* Sn2MnF6 (C2/c): r2SCAN+U+rVV10 hole mass (at 4° from [10−1]) 2.1 m_e, hole mass (along b) 3.5 m_e, hole mass (at 26° from [101]) 7.1 m_e
* MgInRhO4 (P4122): r2SCAN hole mass (in the ab plane) 2.6 m_e, hole mass (along c) 4.8 m_e
* Bi2O2F6 (P2_1/c): r2SCAN hole mass (at 14° from the normal to the ab plane) 3.2 m_e, hole mass (at 14° from a) 3.6 m_e, hole mass (along b) 7.7 m_e
* Ag2ZnGeSe4 (I-4): r2SCAN hole mass (in the ab plane) 0.83 m_e, hole mass (along c) 0.38 m_e
* BaSnAs2O8 (C2/m): r2SCAN hole mass (along b) 1.7 m_e, hole mass (at 10° from [10−1]) 2.2 m_e, hole mass (at 8° from [101]) 13 m_e
* CsScSnF6 (P3): r2SCAN hole mass (in the ab plane) 3.0 m_e, hole mass (along c) 24 m_e
* CrIn2KCl6 (P2_1/c): r2SCAN+U+rVV10 hole mass (along c) 2.0 m_e, hole mass (along b) 2.8 m_e, hole mass (normal to the bc plane) 3.5 m_e
* InMnCl6 (C2): r2SCAN+U+rVV10 hole mass (at 11° from [101]) 1.2 m_e, hole mass (along b) 2.5 m_e, hole mass (at 10° from [10−1]) 40 m_e
* EuCs3Sb2O6 (P-3m1): r2SCAN hole mass (in the ab plane) 4.1 m_e, hole mass (along c) 2.8 m_e
* KRb2SbF6 (R3): r2SCAN hole mass (in the ab plane) 14 m_e, hole mass (along c) 12 m_e
* Pa2O4Se (R-3m): r2SCAN hole mass (in the ab plane) 0.53 m_e, hole mass (along c) 9.1 m_e
* Ba2InO3F (P4/nmm): r2SCAN hole mass (in the ab plane) 0.60 m_e
* MgK6S4 (P6_3mc): r2SCAN+rVV10 hole mass (in the ab plane) 15 m_e, hole mass (along c) 2.4 m_e
* TiYSi2O7 (C2): r2SCAN+U hole mass (at 2° from the normal to the ab plane) 18 m_e, hole mass (along b) 32 m_e
* SnSr2Se3F2 (Pnma): r2SCAN hole mass (along c) 1.2 m_e, hole mass (along a) 1.6 m_e, hole mass (along b) 32 m_e
* UGaInCl6 (P-31c): r2SCAN+U hole mass (in the ab plane) 0.90 m_e, hole mass (along c) 2.0 m_e